1. Al4 As4 Se1 Zn1 (space group R3m, No. 160): r²SCAN (remark: signs depend on the cell's orientation) ionic contribution to the Pockels coefficient r33 0.76 pm/V, ionic contribution to the Pockels coefficient r22 -0.34 pm/V, ionic contribution to the Pockels coefficient r51 -0.19 pm/V, ionic contribution to the Pockels coefficient r13 -0.20 pm/V
2. Ga2 Te3 (space group Cc, No. 9): r2SCAN and r2SCAN+rVV10 (remark: signs depend on the cell's orientation) ionic contribution to the Pockels coefficient r33 -3.45 pm/V, ionic contribution to the Pockels coefficient r21 -0.49 pm/V, ionic contribution to the Pockels coefficient r62 -0.29 pm/V, ionic contribution to the Pockels coefficient r23 0.84 pm/V, ionic contribution to the Pockels coefficient r42 0.48 pm/V, ionic contribution to the Pockels coefficient r11 -0.33 pm/V
3. Bi4Ge3O12 (space group I-43d): r²SCAN (remark: signs depend on the cell's orientation) ionic contribution to the Pockels coefficient r41 -0.52 pm/V
4. PtAsP (space group P213): r²SCAN (remark: signs depend on the cell's orientation) ionic contribution to the Pockels coefficient r41 0.01 pm/V
5. B2 O9 S2 (space group C2, No. 5): r2SCAN and r2SCAN+rVV10 (remark: signs depend on the cell's orientation) ionic contribution to the Pockels coefficient r32 0.33 pm/V, ionic contribution to the Pockels coefficient r61 -0.07 pm/V, ionic contribution to the Pockels coefficient r43 0.11 pm/V, ionic contribution to the Pockels coefficient r12 0.02 pm/V, ionic contribution to the Pockels coefficient r41 -0.04 pm/V, ionic contribution to the Pockels coefficient r22 -0.26 pm/V
6. Ag2 Si1 Te3 (space group Cmc2_1, No. 36): r2SCAN and r2SCAN+rVV10 (remark: signs depend on the cell's orientation) ionic contribution to the Pockels coefficient r33 -0.72 pm/V, ionic contribution to the Pockels coefficient r51 0.93 pm/V, ionic contribution to the Pockels coefficient r13 0.22 pm/V, ionic contribution to the Pockels coefficient r23 0.56 pm/V, ionic contribution to the Pockels coefficient r42 0.79 pm/V